compound & space group & method & result \\
\hline
W₆RhPt & P4/mmm & DFT (PBEsol) & volume of the unit cell 122.4 Å³; number of atoms in the cell 8 \\
Cd₄ZnSeTe₄ & Cm & PET-MAD-S 1.6 (machine-learned potential) & volume of the unit cell (20 atoms) 648.0 Å³; volume per atom 32.40 Å³ \\
HgCdZnSe₃ & Imm2 & PBEsol+D3(BJ) & volume of the unit cell (Z = 2) 306.2 Å³ \\
AgPt₅ & C2/m & hybrid DFT (HSE06) & volume of the unit cell 185.0 Å³; number of atoms in the cell 12; volume per atom 15.42 Å³ \\
SrRh6Sn3As & P-6m2 & DFT (r2SCAN) & volume of the unit cell (Z = 1) 195.1 Å³ \\
TiSi₄C₅ & R3m & DFT (PBEsol) & volume of the unit cell (hexagonal axes, 30 atoms) 325.0 Å³ \\
Na₂MgSi & P6₃/mmc & HSE06+D3 & volume of the unit cell (Z = 2) 174.2 Å³ \\
CdHgTe₂ & P3m1 & PBEsol+D3 & volume of the unit cell 130.9 Å³; number of atoms in the cell 4 \\